* Sn₂HfSe₆ [R3̄]: HSE06+D3 unit cell volume (hexagonal axes, Z = 3) 722.9 Å³, volume per atom 26.77 Å³
* ScY₂Mg [P4/mmm]: r2SCAN meta-GGA conventional cell volume (Z = 1) 114.5 Å³
* ThCeBr₇ [R3m]: r2SCAN+U unit cell volume (hexagonal axes) 2665 Å³, number of atoms in the cell 81
* YSc2InN4 [I4/mmm]: PET-OMat-S (machine-learned potential) unit cell volume 204.6 Å³, number of formula units Z 2